Simulation summary

Crystal; Symmetry; Method; Result
Y3Ni4Si4; Immm; r²SCAN; "ħω_p 3.99 eV; RMS Fermi velocity 4.09 ×10⁵ m/s; ρλ 13.3 ×10⁻¹⁶ Ω m²; ħω_p,min 3.34 eV; ωp,max 4.34 eV; product of resistivity and electron mean free path along the most favourable axis 10.7 ×10⁻¹⁶ Ω m²"
Sc2Co2Sn; C2/c; r²SCAN; "ħω_p 2.22 eV; RMS Fermi velocity 2.71 ×10⁵ m/s; ρλ 29.1 ×10⁻¹⁶ Ω m²; ħω_p,min 1.66 eV; ωp,max 2.64 eV; product of resistivity and electron mean free path along the most favourable axis 21.4 ×10⁻¹⁶ Ω m²"
Ru3AlSi2; P4/mmm; r²SCAN; "ħω_p 6.07 eV; RMS Fermi velocity 8.72 ×10⁵ m/s; ρλ 12.8 ×10⁻¹⁶ Ω m²; ħω_p,min 5.91 eV; ωp,max 6.15 eV; product of resistivity and electron mean free path along the most favourable axis 12.4 ×10⁻¹⁶ Ω m²"
Ca7Ag3N2; Cmmm; r²SCAN; "ħω_p 3.14 eV; RMS Fermi velocity 3.88 ×10⁵ m/s; ρλ 22.4 ×10⁻¹⁶ Ω m²; ħω_p,min 2.09 eV; ωp,max 3.90 eV; product of resistivity and electron mean free path along the most favourable axis 16.3 ×10⁻¹⁶ Ω m²"
ScHf2Ru4Al; R-3m; r²SCAN; "ħω_p 4.48 eV; RMS Fermi velocity 5.25 ×10⁵ m/s; ρλ 13.6 ×10⁻¹⁶ Ω m²; ħω_p,min 4.39 eV; ωp,max 4.65 eV; product of resistivity and electron mean free path along the most favourable axis 12.8 ×10⁻¹⁶ Ω m²"
RhIrCu; P4/nmm; r²SCAN; "ħω_p 6.69 eV; RMS Fermi velocity 5.23 ×10⁵ m/s; ρλ 6.12 ×10⁻¹⁶ Ω m²; ħω_p,min 5.38 eV; ωp,max 7.26 eV; product of resistivity and electron mean free path along the most favourable axis 5.10 ×10⁻¹⁶ Ω m²"
CaPt2InSi; P4/nmm; r²SCAN; "ħω_p 5.07 eV; RMS Fermi velocity 6.28 ×10⁵ m/s; ρλ 12.8 ×10⁻¹⁶ Ω m²; ħω_p,min 4.13 eV; ωp,max 5.48 eV; product of resistivity and electron mean free path along the most favourable axis 10.8 ×10⁻¹⁶ Ω m²"
La12Ru6Bi; Im-3; r²SCAN; "ħω_p 2.00 eV; RMS Fermi velocity 2.08 ×10⁵ m/s; ρλ 28.5 ×10⁻¹⁶ Ω m²"
Y8Sb4AsSe3; R-3m; r2SCAN+rVV10; "ħω_p 4.10 eV; RMS Fermi velocity 7.41 ×10⁵ m/s; ρλ 22.2 ×10⁻¹⁶ Ω m²"
AgZn2Ga4; P1; r²SCAN; "ħω_p 5.32 eV; RMS Fermi velocity 8.01 ×10⁵ m/s; ρλ 14.9 ×10⁻¹⁶ Ω m²; ħω_p,min 4.44 eV; ωp,max 6.13 eV; product of resistivity and electron mean free path along the most favourable axis 11.6 ×10⁻¹⁶ Ω m²"
Mg3SnN; Pm-3m; r²SCAN; "ħω_p 4.47 eV; RMS Fermi velocity 4.59 ×10⁵ m/s; ρλ 12.9 ×10⁻¹⁶ Ω m²"
CaMg10Ag2; Fmmm; r²SCAN; "ħω_p 5.30 eV; RMS Fermi velocity 7.00 ×10⁵ m/s; ρλ 13.4 ×10⁻¹⁶ Ω m²; ħω_p,min 5.21 eV; ωp,max 5.47 eV; product of resistivity and electron mean free path along the most favourable axis 13.2 ×10⁻¹⁶ Ω m²"